Computed values

[DFT (PBE)] cubic CeRh [Pm-3m, #221]: volume of the unit cell = 42.46 Å³, number of formula units Z = 1
[r2SCAN+U+rVV10] Rb2CuCoBr6 [P-1]: volume of the unit cell (Z = 1) = 280.9 Å³
[PBEsol+U] rhombohedral LaYO2 [R-3m, #166]: volume of the unit cell (hexagonal axes, 12 atoms) = 243.6 Å³, volume per atom = 20.30 Å³
[GFN1-xTB (tight binding)] TiO2(B): volume of the unit cell = 253.8 Å³, number of formula units Z = 8
[r2SCAN+rVV10] tetragonal LiAlS2 [I-42d, #122]: volume of the unit cell (16 atoms) = 313.1 Å³
[r2SCAN meta-GGA] tetragonal Mn4Co3Po [P4mm, #99]: volume of the unit cell (Z = 2) = 256.3 Å³
[PET-OMAD-S (machine-learned potential)] Be7HgSe6Te2 [Amm2]: volume of the unit cell = 620.2 Å³, number of atoms in the cell = 32
[HSE06 hybrid DFT] Ba3Sr6Mg6Cu6As4P8 [C2/m]: volume of the unit cell (66 atoms) = 1527 Å³
[SevenNet-l3i5 (machine-learned potential)] Mo4Al3Pt [Fmm2]: volume of the unit cell = 495.3 Å³, number of atoms in the cell = 32
[r2SCAN meta-GGA] cubic MgPdSe [F-43m, #216]: volume of the unit cell = 228.6 Å³, number of atoms in the cell = 12
[DFT (PBEsol)] orthorhombic CrRu6Pd2 [Immm, #71]: volume of the unit cell (Z = 2) = 240.9 Å³
[r2SCAN+U+rVV10] K5TiCl8 [Cmmm]: volume of the unit cell (28 atoms) = 923.7 Å³, volume per atom = 32.99 Å³
[DFT (PBE)] triclinic Pb2VO2F5 [P-1, #2]: volume of the unit cell (20 atoms) = 305.6 Å³
[DFT-LDA] tetragonal TaPd2Au [I4/mmm, #139]: volume of the unit cell = 121.2 Å³, number of atoms in the cell = 8
[DFT (PBE)] orthorhombic Ta2O5 [Pbam, #55]: volume of the unit cell = 251.2 Å³, number of formula units Z = 2
[HSEsol] monoclinic CaBe2N2 [P21/c, #14]: volume of the unit cell (Z = 2) = 106.9 Å³
[MACE-MPA-0 (machine-learned potential)] Tl3AsO3 [R3m]: volume of the unit cell (hexagonal axes, Z = 3) = 517.0 Å³
[r2SCAN meta-GGA] Ca23PtHf4O32 [Cmmm]: volume of the unit cell (120 atoms) = 1721 Å³
[DFT (PBEsol)] orthorhombic Ta3Zn [Pmm2, #25]: volume of the unit cell (4 atoms) = 68.06 Å³
[r2SCAN meta-GGA] orthorhombic ThRhPd2 [Cmcm, #63]: volume of the unit cell = 575.0 Å³, number of atoms in the cell = 32, volume per atom = 17.97 Å³
[DFT (PBEsol)] wurtzite ZnS [P63mc]: volume of the unit cell = 76.67 Å³, number of formula units Z = 2
[DFT (PBEsol)] orthorhombic CaAuO2 [Cmmm, #65]: volume of the unit cell = 217.9 Å³, number of formula units Z = 4
[r2SCAN meta-GGA] Rh3Sb2As2 [P21/c]: volume of the unit cell (Z = 2) = 268.9 Å³
[MS-B86bl] monoclinic Nb2O5 [C2/m, #12] (remark: doubtful: it relaxed to a cell whose proportions differ from the given one's by over 8%): volume of the unit cell (14 atoms) = 256.1 Å³
[r2SCAN+rVV10] rhombohedral PaHSBr [R3m, #160]: volume of the unit cell (hexagonal axes, 12 atoms) = 260.3 Å³
[r2SCAN+rVV10] rhombohedral Ba3(AsO4)2 [R-3m, #166]: volume of the unit cell (hexagonal axes) = 606.5 Å³, number of formula units Z = 3
[PET-OMat-S (machine-learned potential)] B2 LaTl: volume of the unit cell (Z = 1) = 63.51 Å³
[r2SCAN+U] tetragonal Ac2NiMnO6 [P4/mmm, #123]: volume of the unit cell (Z = 1) = 121.6 Å³
[HSE06 hybrid DFT] hexagonal Cs2NaAs [P63/mmc, #194]: volume of the unit cell (8 atoms) = 339.2 Å³
[r2SCAN+D3(BJ)] C2CdN2Se2 [P21/c]: volume of the unit cell = 281.0 Å³, number of formula units Z = 2
[DFT (PBEsol)] WO3 [P4/nmm]: volume of the unit cell (Z = 2) = 111.5 Å³
[r2SCAN+rVV10] hexagonal InTaS2 [P-6m2, #187]: volume of the unit cell (4 atoms) = 82.08 Å³